Simulation summary

Formula	Space group	Method	ΔE_hull [meV per atom]	Cohesive energy per atom [eV atom⁻¹]	Volumetric mass density [g/cm3]	ΔHf (incl. SOC) [eV atom⁻¹]
NaPa₂WO₈	Cmmm	r2SCAN meta-GGA	161	6.78	7.86	-3.085
CaBi2S4	R-3m	r2SCAN+rVV10	38	3.80	5.48	-0.903